DFT results

According to DFT-r2SCAN, Ag₂BiSnSe₄ in R3m has a CIELAB lightness of 78, a CIE 1976 a* coordinate of 2, a b* coordinate in CIELAB colour space of -3 and a CIE 1976 a,b chroma of 3. According to DFT-r2SCAN, Ca2Rh5GaSi2 in P4/mbm has a CIELAB lightness of 77, a CIE 1976 a* coordinate of -1, a b* coordinate in CIELAB colour space of 8 and a CIE 1976 a,b chroma of 8.